Al2CS (R3m) was studied in PBE, where its conventional cell volume (hexagonal axes) equals 189.3 Å³, its number of atoms in the cell equals 12 and its volume per atom equals 15.77 Å³.
NiCr2S4 (C2/m) was studied in PBE, where its unit-cell volume equals 214.2 Å³ and its number of formula units Z equals 2.
W6Mo (Fmmm) was studied in GFN1-xTB (tight binding), where its unit cell volume equals 484.0 Å³, its number of atoms in the cell equals 28 and its volume per atom equals 17.28 Å³.
Within PBEsol, potassium metaniobate (Pm-3m) is found to have a cell volume V (5 atoms) of 63.02 Å³ and a volume per atom of 12.60 Å³.
RhPd2Zn3Ga3 (P-62m) was studied in r2SCAN, where its conventional cell volume equals 131.9 Å³ and its number of atoms in the cell equals 9.
CeCoGe3 (I4mm) was studied in PET-OMat-S (machine-learned potential), where its volume of the conventional unit cell (Z = 2) equals 182.4 Å³.
cubic diamond (carbon) was studied in PBEsol, where its cell volume V (8 atoms) equals 44.84 Å³.
Within PET-OMat-S (machine-learned potential), Hf4Ti3IrSi8 (Pm) is found to have a unit cell volume (Z = 1) of 254.3 Å³ and a volume per atom of 15.89 Å³.
Li2TlAl (F-43m) was studied in r2SCAN, where its cell volume (Z = 4) equals 287.4 Å³.
Within vdW-DF3-opt1, Ba2CaGaO (P4/mmm) is found to have a unit cell volume (5 atoms) of 138.8 Å³.
Within PBEsol, Ti4PdCu (P2/m) (remark: doubtful: it relaxed to a cell whose proportions differ from the given one's by over 8%) is found to have a cell volume of 91.61 Å³ and a number of atoms in the cell of 6.
Within r2SCAN, In2Hf4N3 (P-3m1) is found to have a unit cell volume of 137.7 Å³ and a number of atoms in the cell of 9.
Within r2SCAN, Ba7MgIr8F48 (P1) is found to have a volume of the conventional unit cell (64 atoms) of 915.2 Å³.
In4Al3As4P3 (R3m) was studied in PBEsol, where its volume of the conventional unit cell (hexagonal axes) equals 1038 Å³ and its number of formula units Z equals 3.
Na4SiO4 (P-1) was studied in r2SCAN+rVV10, where its unit cell volume equals 224.5 Å³ and its number of atoms in the cell equals 18.
Within PBEsol, ZrV2N3 (P-3m1) is found to have a unit cell volume (6 atoms) of 57.14 Å³.
Within r2SCAN, KS3Br (R3m) is found to have a cell volume (hexagonal axes) of 486.8 Å³ and a number of atoms in the cell of 15.
Within r2SCAN, Na2InIrS4 (P2/c) is found to have a cell volume (Z = 2) of 310.9 Å³ and a volume per atom of 19.43 Å³.
La4Fe2Zn2BC (I4/mmm) was studied in MACE-MPA-0 (machine-learned potential), where its volume of the unit cell equals 426.0 Å³ and its number of formula units Z equals 2.
Within LDA, MoSSe (P-6m2) is found to have a volume of the unit cell (Z = 2) of 109.5 Å³ and a volume per atom of 18.24 Å³.
C15 ZrZn2 was studied in PBEsol, where its unit-cell volume (24 atoms) equals 386.7 Å³ and its volume per atom equals 16.11 Å³.
Within MACE-MPA-0 (machine-learned potential), ThTlCuSe3 (Cmcm) is found to have a conventional cell volume (24 atoms) of 683.2 Å³.
Within r2SCAN+rVV10, Tl3USb3S8 (R-3m) is found to have a volume of the unit cell (hexagonal axes, 45 atoms) of 1223 Å³.
BaMgAu2Sn (F222) was studied in HSE06, where its unit cell volume equals 514.8 Å³ and its number of formula units Z equals 4.
Within r2SCAN+rVV10, cubic perovskite lead titanium oxide is found to have a unit cell volume of 60.45 Å³ and a number of formula units Z of 1.
Within r2SCAN, PbPdTeO6 (P-31c) is found to have a conventional cell volume of 255.4 Å³, a number of formula units Z of 2 and a volume per atom of 14.19 Å³.
PrNiB2 (Amm2) was studied in r2SCAN (remark: not the ground state), where its volume of the unit cell (Z = 2) equals 118.4 Å³ and its volume per atom equals 14.79 Å³.
C7H5BrO2 (P21) was studied in r2SCAN+D3(BJ), where its cell volume (30 atoms) equals 324.7 Å³.
In3Ga4BAs8 (P3m1) was studied in PET-OMAD-S (machine-learned potential), where its conventional cell volume equals 377.7 Å³, its number of formula units Z equals 1 and its volume per atom equals 23.60 Å³.
GeZnTe2 (R-3m) was studied in SevenNet-0 (machine-learned potential), where its unit cell volume (hexagonal axes, Z = 3) equals 307.3 Å³.
Y7B (Pmmn) was studied in r2SCAN, where its conventional cell volume (64 atoms) equals 1905 Å³.
Within SevenNet-0 (machine-learned potential), AgGaO2 (I-42d) is found to have a unit-cell volume of 225.4 Å³ and a number of formula units Z of 4.